Calculated properties

| Compound | Symmetry | Theory | Result |
|---|---|---|---|
| C15 LaOs2 | - | LDA | unit-cell volume (Z = 8) 441.3 Å³ |
| AuAlS2 | I-42d, no. 122 | r2SCAN+D3(BJ) | unit-cell volume (16 atoms) 327.2 Å³; volume per atom 20.45 Å³ |
| ScSeTe | P-1, no. 2 | PBEsol | unit cell volume 151.9 Å³; number of formula units Z 2; volume per atom 25.32 Å³ |
| La3Pt3In2Ga | Amm2, no. 38 | PBEsol | unit cell volume 404.7 Å³; number of formula units Z 2 |
| PdTe7O15 | P1, no. 1 | HSE06+D3 | volume of the conventional unit cell (Z = 1) 328.2 Å³; volume per atom 14.27 Å³ |
| Hg8S6TeSe | Pm | PBEsol | cell volume V 428.9 Å³; number of formula units Z 1 |
| WTi3Si4 | Pm, no. 6 | rVV10 | volume of the unit cell 118.1 Å³; number of atoms in the cell 8 |
| Bi2Fe4O9 | Pbam, no. 55 | r2SCAN+U | conventional cell volume 410.4 Å³; number of atoms in the cell 30; volume per atom 13.68 Å³ |
| Rb3Lu(PO4)2 | P-3m1, no. 164 | r2SCAN | unit-cell volume (14 atoms) 222.9 Å³ |
| YCu4Ga | Cmmm, no. 65 | rMS-RPBEl | conventional cell volume (Z = 2) 181.3 Å³ |
| Ca8Ga12O25(O2) | Amm2 | HSE06 | volume of the conventional unit cell (Z = 2) 1489 Å³ |
| Cu3Au-type PtCu3 | - | r2SCAN | unit cell volume (4 atoms) 50.14 Å³ |
| ZrNbO4 | I41md, no. 109 | SevenNet-0 (machine-learned potential) | cell volume V (Z = 4) 308.3 Å³; volume per atom 12.85 Å³ |
| CaAuP | P63/mmc, no. 194 | PBEsol | unit-cell volume (6 atoms) 121.7 Å³ |
| NaLiBe2As2 | P-3m1, no. 164 | r2SCAN | unit-cell volume 102.4 Å³; number of formula units Z 1 |
| Mg4Cr2Ag3 | C2/m, no. 12 | PBE | unit cell volume (36 atoms) 692.3 Å³ |